First-principles data

## ZnSiN2 (R3m)
PBE results
unit cell volume (hexagonal axes, Z = 3): 130.1 Å³

## La3GaI3 (I4132)
r2SCAN+rVV10 results
volume of the unit cell: 2056 Å³
number of formula units Z: 8
volume per atom: 36.72 Å³

## monoclinic Na4AuBr2Cl (P2/m)
LDA results
cell volume V (8 atoms): 184.0 Å³

## tetragonal Mg4In2N (I41/amd)
MACE-MPA-0 (machine-learned potential) results
volume of the conventional unit cell: 508.4 Å³
number of atoms in the cell: 28
volume per atom: 18.16 Å³

## AgClBr2 (C2/m)
PBEsol results
unit cell volume: 213.3 Å³
number of atoms in the cell: 8
volume per atom: 26.67 Å³

## monoclinic LaY5Cl6 (Cm)
rVV10 results
cell volume (Z = 2): 689.0 Å³

## tetragonal SiS2 (I-42d)
WC results
unit cell volume (Z = 4): 259.5 Å³

## Zr3Ni5 (P4/mmm)
r2SCAN results
volume of the conventional unit cell: 118.2 Å³
number of formula units Z: 1